Computed values

crystal	symmetry	case	theory	HSE06 absorption coefficient at 193 nm [per μm]	ion-clamped IPA dielectric constant computed on HSE06 bands
Cu2AlGe2Si2BAs8	P-4	wavelength: 193	HSE06 with independent particles	180.19	11.70